When Ni2NdB2C (space group I4/mmm, #139) is calculated with r²SCAN, the mean atoms-in-molecules (AIM) charge on Nd is 1.70 e, the mean atoms-in-molecules (AIM) charge on Ni is -0.13 e, the mean atoms-in-molecules (AIM) charge on B is 0.47 e and the mean atoms-in-molecules (AIM) charge on C is -2.38 e.

We ran r²SCAN+rVV10 on NpAg3Br8 (space group R-3m, #166) and found that its magnetization is 0.067 T and its spin polarisation P(E_F) is 96 %.

We ran r²SCAN on the (0 0 1) surface of AlYBa2O5 (space group P21/c, #14) (terminated by O over O and Ba) and found that its E − E_VBM of occupied surface states is 0.24 eV, its depth of empty surface states below the conduction band minimum is 0.21 eV and its scalar surface stress ½ Tr f (positive if tensile) is 0.9 N/m.

When CoFeSi (space group P63/mmc, #194) (with the lattice vectors of FeCoGa) is calculated with r²SCAN, the density of electronic states g(E) within roughly 0.2 eV on either side of the Fermi level is 0.696 states/eV per atom, the spin polarization ratio near the Fermi energy is -53.23 % and the maximum spin magnetic moment on a single atom is 2.817 Bohr magnetons.

We ran HSE on Al2Mg2CaSe6 (space group P1, #1) and found that its computed bandgap energy is 2.88 eV.

We ran HSE06 with spin–orbit coupling on conduction electrons in Al2SbAs (space group I-42d, #122) and found that its peak thermoelectric power factor per relaxation time at 300 K is 9.4 ×10¹⁰ W/(m K² s), its peak thermoelectric power factor per relaxation time at 600 K is 27 ×10¹⁰ W/(m K² s) and its peak thermoelectric power factor per relaxation time at 900 K is 57 ×10¹⁰ W/(m K² s).

When Zr2ON2 (space group C2/m, #12) is calculated with r²SCAN, the net magnetic moment μ is 0.00 Bohr magnetons per atom.

When Y6AsS5 (space group C2/m, #12) is calculated with r²SCAN (remark: metallic, and in good metals electrons carry most of the heat), the bulk-to-shear modulus ratio is 1.87, the longitudinal sound velocity v_L is 5.78 km/s, the transverse wave speed c_T is 3.23 km/s, the average sound velocity is 3.60 km/s, the Debye characteristic temperature is 384 K and the minimum phonon thermal conductivity is 0.88 W/mK.

We ran r²SCAN+rVV10 on C18H20N8O2Pd (space group P-1) and found that its energy above the hull (EAH) is 208 meV/atom, its cohesive energy is 4.87 eV per atom and its density ρ is 1.76 g/cc.

When electrons in Rb2BaMo2O8 (space group R-3m) is calculated with HSE06 with spin–orbit coupling, the thermoelectric power at 900 K and a carrier density of 1e+18 cm⁻³ is -815 uV/K, the thermoelectric power at 900 K and a carrier density of 1e+19 cm⁻³ is -617 uV/K, the thermoelectric power at 900 K and a carrier density of 1e+20 cm⁻³ is -419 uV/K and the thermoelectric power at 900 K and a carrier density of 1e+21 cm⁻³ is -223 uV/K.

When Ti4BaO9 (space group Pmmn, #59) is calculated with BLYP, the cell volume per atom is 13.1 Å³/atom.

When Mn3Co4Ge (space group I4/mmm) is calculated with r²SCAN, the m(Co) is 1.08 Bohr magnetons and the m(Ge) is -0.07 Bohr magnetons.

We ran r²SCAN on Pt5RhW2 (space group Amm2, #38) and found that its cell volume per atom is 15.1 Å³/atom.

We ran HSE on MoW2Se4S2 (space group P3m1, #156) and found that its computed bandgap energy is 1.10 eV.

We ran r²SCAN+rVV10 on the (1 1 0) surface of AuNiTaTi (space group P4mm, #99) (film thickness 9.0 Å) and found that its work function is 4.64 eV.

When ScMnCuSi2 (space group I-4m2) is calculated with r²SCAN with spin–orbit coupling, the Cu orbital magnetic moment (spin quantization axis along c) is 0.004 Bohr magnetons and the copper orbital moment m_orb for S ∥ a is 0.003 Bohr magnetons.

When TiCl4 (space group P21/c, #14) is calculated with SCAN, the formation energy is -1.85 eV per atom.

We ran r²SCAN on Cl_Te in NbCu3S2Te2 (space group Cmm2, #35) (1-in-8 replacement) and found that its ΔE_sub is 0.21 eV.

We ran HSE on PaMgF6 (space group I4/m, #87) and found that its computed direct band gap is 3.90 eV.

We ran r²SCAN on the (101) surface of Eu2BiS4 (space group Pnma) (ending in S over Bi and Eu) and found that its shift of the outer S atoms toward the vacuum, relative to the slab midplane is -0.11 angstrom.

When Al2NiCr (space group P4/mmm, #123) is calculated with r²SCAN, the net magnetic moment μ is 0.00 Bohr magnetons per atom.

When amorphous As21Ge15Te64 is calculated with r²SCAN+rVV10 (remark: a learned potential made the glass; this method failed its lab check; its conductivities tend to be low), the AF thermal conductivity at 100 K is 0.123 W/mK, the AF thermal conductivity at 150 K is 0.127 W/mK, the AF thermal conductivity at 200 K is 0.129 W/mK, the AF thermal conductivity at 250 K is 0.130 W/mK, the AF thermal conductivity at 400 K is 0.131 W/mK and the AF thermal conductivity at 500 K is 0.131 W/mK.

We ran r²SCAN+rVV10, from the optical spectrum on SrBiSb (space group P21/m) and found that its ω_p,intra is 1.71 eV.

When Sr2TiF7 (space group P21/c) is calculated with r²SCAN+U, the effective mass of electrons at an angle of 12° to the crystallographic a axis is 48 m_0.